Computed values

intermetallic Mg$_3$Pt$_2$In$_2$ [R$\bar{3}$m]
functional: BEEF-vdW
DOS within ~0.2 eV of E$_F$: 0.306 states/eV per atom

intermetallic TiNb$_{14}$V [P4/mmm]
functional: r²SCAN
E$_f$: 0.02 eV per atom

Hf$_4$CdGaC$_2$ (hafnium cadmium gallium carbide) [P$\bar{6}$m2]
functional: PBEsol
shear modulus: 70 GPa
modulus of elasticity: 180 GPa

MgNb$_2$O$_2$F$_8$ [C2/m]
functional: HSE06+D3(BJ)
E$_f$: -3.15 eV per atom

Na$_4$CaH$_6$ (sodium calcium hydride) [Cmcm]
functional: r²SCAN
energy above hull (E$_{hull}$): 36 meV per atom
cohesive energy: 2.21 eV per atom
crystal density: 1.53 g/cm^3

intermetallic LaHfIr [P4/nmm]
functional: r²SCAN
5d-projected electron count per La site in the occupied bands: 2.3
occupied La 5d band center relative to the Fermi level: -1.79 eV
4f-projected electron count per La site in the occupied bands: 0.2
occupied La 4f band center relative to the Fermi level: -1.89 eV
5d-projected electron count per Hf site in the occupied bands: 2.9
occupied Hf 5d band center relative to the Fermi level: -2.48 eV

(001) ordered GaAs$_{0.5}$Sb$_{0.5}$ surface [P2$_1$], film thickness 10.9 Å
functional: r²SCAN
surface energy σ: 0.39 J m-2

intermetallic Li$_3$PmBi$_2$ [P$\bar{3}$m1]
functional: r²SCAN
N(E$_F$): 0.027 per eV per atom

Zn5S2Te3 [R3m]
functional: Stillinger-Weber (force field)
cell volume per atom: 25.0 Å^3/atom

Ba$_3$Zn$_2$P$_4$ (barium zinc phosphide) [C2/m], (010) surface, film thickness 4.3 Å
functional: HSE03
surface electron affinity (EA): 1.79 eV

Ba$_2$Sb (barium antimonide) [I4/mmm]
functional: HSE06
highest Γ-point phonon frequency of the simulation cell: 110.2 1/cm

a-Ni$_{45}$Cu$_{14}$Si$_{18}$P$_{23}$
functional: r²SCAN
remark: a learned potential made the glass
volumetric mass density: 6.45 g/cm^3

CaMg2Bi2 [P-3m1], interstitial Mg
functional: r2SCAN+rVV10 with HSE06 band edges
remark: further charges may be stable
unpaired electron count at charge +2: 0.00
unpaired electron count at charge +1: 1
unpaired electron count at charge 0: 0.00

CdScAlSe3Te [P1]
functional: MACE-MPA-0 (machine-learned potential)
arithmetic mean of the Voigt and Reuss shear moduli: 12.52 GPa
aggregate Young's modulus Y (VRH): 32.20 GPa
Poisson's ratio (Voigt–Reuss–Hill average): 0.286
polycrystalline P-wave velocity: 3.120 km s⁻¹
aggregate shear-wave velocity V$_S$: 1.709 km s⁻¹
Debye temperature from elastic constants: 181.8 K

KAgBr$_3$ (potassium silver bromide) [R$\bar{3}$c]
functional: r2SCAN+rVV10
remark: has imaginary modes; without LO-TO splitting
highest optical phonon frequency at Γ: 195 1/cm

Sr$_2$MnSi$_2$O$_7$ [P$\bar{4}$2$_1$m]
functional: r2SCAN+U
energy above hull (E$_{hull}$): 0.0 meV per atom
crystal density: 3.87 g/cm^3